First-principles data

r²SCAN+rVV10 run on EuUTe4 [Imm2] finished: field gradient Vzz (Eu) = 1.71 ×10²¹ V/m², field gradient's asymmetry (Eu) = 0.84, quadrupole coupling size (Eu) = 37.3 MHz, highest NQR line (Eu) = 10.1 MHz
r²SCAN+rVV10 run on Y2SbP [R-3m] finished: field gradient Vzz (Y) = 0.17 ×10²¹ V/m², field gradient's asymmetry (Y) = 0.00, field gradient Vzz (Sb) = -0.74 ×10²¹ V/m², field gradient's asymmetry (Sb) = 0.00, quadrupole coupling size (Sb) = 9.66 MHz, highest NQR line (Sb) = 2.90 MHz
r²SCAN+rVV10 run on Rb2MgSnSe4 [I-42m] finished: field gradient Vzz (Rb) = 5.67 ×10²¹ V/m², field gradient's asymmetry (Rb) = 0.14, quadrupole coupling size (Rb) = 18.3 MHz, highest NQR line (Rb) = 9.18 MHz, field gradient Vzz (Mg) = -0.82 ×10²¹ V/m², field gradient's asymmetry (Mg) = 0.00
r2SCAN meta-GGA run on Al1 S1 [Pnnm] finished: field gradient Vzz (Al) = -3.47 ×10²¹ V/m², field gradient's asymmetry (Al) = 0.11, quadrupole coupling size (Al) = 12.3 MHz, highest NQR line (Al) = 3.68 MHz, field gradient Vzz (S) = -8.32 ×10²¹ V/m², field gradient's asymmetry (S) = 0.20